MgP₂ (Pna2₁, orthorhombic); DFT-PBEsol; lowest optical phonon at the zone centre (negative if imaginary): 61.98 cm⁻¹; mean electronic relative permittivity: 7.844; mean linear thermal expansion coefficient at 300 K: 1.920 10⁻⁶/K; mean Grüneisen parameter at 300 K: 0.210; heat capacity at constant pressure at 300 K: 64.08 J/(mol K); entropy at 298.15 K: 74.58 J/(mol K)
glassy Se₀.₈₂Sb₀.₁₁S₀.₀₇; r2SCAN+rVV10 (remark: a learned potential made the glass); vibrational entropy at 300 K: 5.30 k_B per atom; zero-point energy: 24.6 meV/atom
CrInTe₃ (P2₁/m, monoclinic); r2SCAN+rVV10; energy above hull: 66 meV/atom; cohesive energy: 3.15 eV/atom; states at Fermi level: 0.16 per eV per atom; unenhanced Sommerfeld coefficient: 1.90 mJ/(mol K²); density: 6.26 g/cm³; formation energy with spin-orbit coupling: -0.367 eV/atom
HfNbO4 (P21/c); DFT-r2SCAN; energy above hull: 88 meV/atom; cohesive energy: 7.24 eV/atom; states at Fermi level: 0.12 per eV per atom; unenhanced Sommerfeld coefficient: 1.62 mJ/(mol K²); density: 7.55 g/cm³; formation energy with spin-orbit coupling: -3.208 eV/atom